DFT results

BaCaO2 (Pnma), (010) surface, 9.2 Å film / DFT-HSE06 / surface energy γ: 0.92 J/m2
tetragonal barium tungstate(001) surface, 6.3 Å thick / DFT-PBEsol / surface energy γ: 0.37 J/m2